Calculated properties

Nd₂HgO₄ (No. 12), free carriers (electrons)
functional: r2SCAN with spin–orbit coupling
Seebeck coefficient at 900 K (doping 1e+18 per cm³): -662 μV/K
Seebeck coefficient at 900 K (doping 1e+19 per cm³): -464 μV/K
Seebeck coefficient at 900 K (doping 1e+20 per cm³): -268 μV/K
Seebeck coefficient at 900 K (doping 1e+21 per cm³): -81 μV/K

silver tantalate (No. 167), free carriers (electrons)
functional: r2SCAN with spin–orbit coupling
Seebeck coefficient at 900 K (doping 1e+18 per cm³): -736 μV/K
Seebeck coefficient at 900 K (doping 1e+19 per cm³): -538 μV/K
Seebeck coefficient at 900 K (doping 1e+20 per cm³): -341 μV/K
Seebeck coefficient at 900 K (doping 1e+21 per cm³): -152 μV/K

FePSe (No. 14), free carriers (electrons)
functional: r2SCAN with spin–orbit coupling
remark: The undoped crystal's own electrons and holes change the coefficient by 10 μV/K or more up to 10¹⁹ per cm³ at 900 K, and the second set's often at heavier doping and lower temperature too. Those values hang on the gap, and on giving electrons and holes the same relaxation time. r2SCAN usually makes a gap too narrow
Seebeck coefficient at 900 K (doping 1e+18 per cm³): -434 μV/K
Seebeck coefficient at 900 K (doping 1e+19 per cm³): -648 μV/K
Seebeck coefficient at 900 K (doping 1e+20 per cm³): -474 μV/K
Seebeck coefficient at 900 K (doping 1e+21 per cm³): -276 μV/K

K2(OH)Br (P21/m), holes
functional: HSE06 with spin–orbit coupling
Seebeck coefficient at 900 K (doping 1e+18 per cm³): 832 μV/K
Seebeck coefficient at 900 K (doping 1e+19 per cm³): 634 μV/K
Seebeck coefficient at 900 K (doping 1e+20 per cm³): 436 μV/K
Seebeck coefficient at 900 K (doping 1e+21 per cm³): 242 μV/K

Ag₃TaSe₂S₂ (No. 35), positive charge carriers (holes)
functional: r2SCAN with spin–orbit coupling
Seebeck coefficient at 900 K (doping 1e+18 per cm³): 728 μV/K
Seebeck coefficient at 900 K (doping 1e+19 per cm³): 530 μV/K
Seebeck coefficient at 900 K (doping 1e+20 per cm³): 334 μV/K
Seebeck coefficient at 900 K (doping 1e+21 per cm³): 150 μV/K

ZnIn₂GeN₄ (No. 121), positive charge carriers (holes)
functional: HSE06 with spin–orbit coupling
Seebeck coefficient at 900 K (doping 1e+18 per cm³): 785 μV/K
Seebeck coefficient at 900 K (doping 1e+19 per cm³): 587 μV/K
Seebeck coefficient at 900 K (doping 1e+20 per cm³): 390 μV/K
Seebeck coefficient at 900 K (doping 1e+21 per cm³): 206 μV/K